DFT results

CuAuGa [I4mm] by DFT-r2SCAN => hull distance 63 meV/atom, cohesive energy (E_coh) 3.48 eV per atom, DOS at EF 0.26 per eV per atom, bare Sommerfeld coefficient 1.83 mJ/(mol K²), density 12.23 g/cm^3, formation energy per atom including spin-orbit coupling -0.102 eV per atom
TlCrSeO6 [P312] by DFT-r2SCAN => hull distance 83 meV/atom, cohesive energy (E_coh) 3.97 eV per atom, DOS at EF 0.03 per eV per atom, bare Sommerfeld coefficient 0.72 mJ/(mol K²), density 7.04 g/cm^3, formation energy per atom including spin-orbit coupling -1.164 eV per atom
Zr2Pd8Si [Immm] by DFT-r2SCAN => hull distance 89 meV/atom, cohesive energy (E_coh) 5.16 eV per atom, DOS at EF 0.32 per eV per atom, bare Sommerfeld coefficient 8.4 mJ/(mol K²), density 10.02 g/cm^3
VPt5 [Cmmm] by DFT-r2SCAN => hull distance 0.0 meV/atom, cohesive energy (E_coh) 5.90 eV per atom, DOS at EF 1.08 per eV per atom, bare Sommerfeld coefficient 15.24 mJ/(mol K²), density 19.02 g/cm^3, formation energy per atom including spin-orbit coupling -0.376 eV per atom
Cu11Al9 [C2/m] by DFT-r2SCAN => hull distance 6 meV/atom, cohesive energy (E_coh) 3.99 eV per atom, DOS at EF 0.22 per eV per atom, bare Sommerfeld coefficient 10.4 mJ/(mol K²), density 5.78 g/cm^3
Hf2BN [Cmcm] by DFT-r2SCAN => hull distance 63 meV/atom, cohesive energy (E_coh) 7.27 eV per atom, DOS at EF 0.24 per eV per atom, bare Sommerfeld coefficient 2.28 mJ/(mol K²), density 12.91 g/cm^3, formation energy per atom including spin-orbit coupling -1.343 eV per atom
MgTi2Mo [P4/mmm] by DFT-r2SCAN => hull distance 49 meV/atom, cohesive energy (E_coh) 4.19 eV per atom, DOS at EF 0.88 per eV per atom, bare Sommerfeld coefficient 8.28 mJ/(mol K²), density 5.06 g/cm^3
Ba4Bi3NiO12 [Im-3m] by r2SCAN+U => hull distance 17 meV/atom, DOS at EF 0.08 per eV per atom, bare Sommerfeld coefficient 3.6 mJ/(mol K²), density 7.76 g/cm^3, formation energy per atom including spin-orbit coupling -1.943 eV per atom
BaAu4Ga4 [P42/nmc] by DFT-r2SCAN => hull distance 4 meV/atom, cohesive energy (E_coh) 3.47 eV per atom, DOS at EF 0.40 per eV per atom, bare Sommerfeld coefficient 8.55 mJ/(mol K²), density 10.66 g/cm^3, formation energy per atom including spin-orbit coupling -0.480 eV per atom
YAl6 [P4/nbm] by DFT-r2SCAN => hull distance 84 meV/atom, cohesive energy (E_coh) 3.85 eV per atom, DOS at EF 0.19 per eV per atom, bare Sommerfeld coefficient 3.15 mJ/(mol K²), density 3.08 g/cm^3
V2RhPt [P4/mmm] by DFT-r2SCAN => hull distance 16 meV/atom, cohesive energy (E_coh) 5.66 eV per atom, DOS at EF 0.76 per eV per atom, bare Sommerfeld coefficient 7.20 mJ/(mol K²), density 12.01 g/cm^3, formation energy per atom including spin-orbit coupling -0.545 eV per atom
Ni3O2(BO3) [Pbam] by r2SCAN+U => hull distance 0.0 meV/atom, DOS at EF 0.13 per eV per atom, bare Sommerfeld coefficient 2.88 mJ/(mol K²), density 5.41 g/cm^3